Simulation summary

When glassy HfO2-BaO (39 mol% BaO, balance HfO2) is calculated with r²SCAN+rVV10 (remark: a learned potential made the glass; this method failed its lab check; its conductivities tend to be low), the vibrational thermal conductivity at 600 K in the Allen–Feldman model is 0.650 W/(m·K).

We ran r²SCAN+rVV10 on glassy C0.6B0.18N0.17H0.05 (density 2.467 g/cm³) (remark: a learned potential made the glass; this method failed its lab check; its conductivities tend to be low) and found that its vibrational thermal conductivity at 100 K in the Allen–Feldman model is 0.433 W/(m·K), its vibrational thermal conductivity at 150 K in the Allen–Feldman model is 0.788 W/(m·K), its vibrational thermal conductivity at 200 K in the Allen–Feldman model is 1.14 W/(m·K), its vibrational thermal conductivity at 250 K in the Allen–Feldman model is 1.47 W/(m·K), its vibrational thermal conductivity at 400 K in the Allen–Feldman model is 2.17 W/(m·K) and its vibrational thermal conductivity at 500 K in the Allen–Feldman model is 2.45 W/(m·K).

We ran r²SCAN+rVV10 on glassy Al2O3-SiO2 (48.1 mol% Al2O3, balance SiO2) (remark: a learned potential made the glass; this method failed its lab check; its conductivities tend to be low) and found that its vibrational thermal conductivity at 100 K in the Allen–Feldman model is 0.497 W/(m·K), its vibrational thermal conductivity at 150 K in the Allen–Feldman model is 0.755 W/(m·K), its vibrational thermal conductivity at 200 K in the Allen–Feldman model is 0.947 W/(m·K), its vibrational thermal conductivity at 250 K in the Allen–Feldman model is 1.09 W/(m·K), its vibrational thermal conductivity at 400 K in the Allen–Feldman model is 1.33 W/(m·K) and its vibrational thermal conductivity at 500 K in the Allen–Feldman model is 1.41 W/(m·K).

When glassy Al0.62La0.38O1.5 is calculated with r²SCAN+rVV10 (remark: a learned potential made the glass; this method failed its lab check; its conductivities tend to be low), the vibrational thermal conductivity at 600 K in the Allen–Feldman model is 1.01 W/(m·K).